Ni3Ir2Ga3 (space group Cmmm) was studied in r²SCAN, where its (ρλ)_max (worst transport axis) equals 19.0 ×10⁻¹⁶ Ω m² and its spin polarisation of the current equals 25 %.
Within r²SCAN, MnAl6Si2 (space group P-62m) is found to have a (ρλ)_max (worst transport axis) of 69.8 ×10⁻¹⁶ Ω m².
Sc2AuAl (space group Amm2) was studied in r²SCAN, where its (ρλ)_max (worst transport axis) equals 29.1 ×10⁻¹⁶ Ω m² and its spin polarisation of the current equals -9 %.
Dy2Ni3B6 (space group Cmmm) was studied in r²SCAN, where its (ρλ)_max (worst transport axis) equals 24.7 ×10⁻¹⁶ Ω m² and its spin polarisation of the current equals 8 %.
TiMo3B4 (space group Amm2) was studied in r²SCAN, where its (ρλ)_max (worst transport axis) equals 10.2 ×10⁻¹⁶ Ω m².
Ti2PdN (space group P63/mmc) was studied in r²SCAN, where its (ρλ)_max (worst transport axis) equals 13.4 ×10⁻¹⁶ Ω m².
Within r2SCAN+rVV10, CsAg2ReBr8 (space group P-1) is found to have a (ρλ)_max (worst transport axis) of 352 ×10⁻¹⁶ Ω m² and a spin polarisation of the current of -4 %.
Within r²SCAN, Y3Mg3RhZn2 (space group P-62m) is found to have a (ρλ)_max (worst transport axis) of 18.5 ×10⁻¹⁶ Ω m².
Within r²SCAN, TaVGeC (space group P63mc) is found to have a (ρλ)_max (worst transport axis) of 15.1 ×10⁻¹⁶ Ω m².
Within r²SCAN, Zr4Pt (space group I4/mmm) is found to have a (ρλ)_max (worst transport axis) of 21.7 ×10⁻¹⁶ Ω m².
Within r²SCAN, Nb4MnRu5 (space group C2/m) is found to have a (ρλ)_max (worst transport axis) of 18.4 ×10⁻¹⁶ Ω m² and a spin polarisation of the current of -11 %.
Within r²SCAN, Hf2NbFe (space group P4/mmm) is found to have a (ρλ)_max (worst transport axis) of 17.1 ×10⁻¹⁶ Ω m² and a spin polarisation of the current of -7 %.